{"formula": "Ba3CaNd8Pd4O20", "sg": "I4", "xc": "r²SCAN", "volume of the conventional unit cell [Å³]": 1076, "number of formula units Z": 2}